compound; symmetry; functional; remark; result
rhombohedral Cu3Zn(OH)6Cl2; R-3m; DFT (r2SCAN); -; net magnetic moment per formula unit 0.00 μB
V5Ru4Pt; P4/mmm; LAK; -; total spin moment 6.1 μB/formula unit
SrFe2SnO6; P4/mmm; DFT (r2SCAN); another spin order may be lower; net magnetic moment 7.69 μB/formula unit
monoclinic RbCuCoO2; P21; r2SCAN+U; -; magnetic moment per formula unit 0.00 μB
monoclinic Ni2IrO5; P21/c; r2SCAN+U; the magnetic order is undecided; total magnetic moment per formula unit 1.64 μB
cubic Na2OsF7; Fd-3m; r2SCAN+rVV10; -; net magnetic moment per formula unit 0.00 μB
LiFe2F6; C2/m; DFT-PBE; -; net moment 0.00 μB per formula unit
orthorhombic Zr4CoGa3; Pmm2; DFT (r2SCAN); -; total magnetic moment per formula unit 0.00 μB
anti-K2NiF4-type Ca4Bi2O; -; DFT (r2SCAN); -; net magnetic moment per formula unit 0.00 μB
orthorhombic Sc2VC4; Ibam; DFT-PBE; -; net moment per formula unit 0.39 μB
IrCoCuAl3; P4mm; DFT (r2SCAN); -; magnetic moment 0.49 μB per formula unit
monoclinic Sr2MnAl3O8; P21; DFT (r2SCAN); another spin order may be lower; net magnetic moment 4.00 μB per formula unit